First-principles data

[r²SCAN] DyPdTl in P-62m: 6p orbital population per Tl atom (occupied states) = 2.2, DOS-weighted average of E − EF over occupied Tl 6p states = -2.30 eV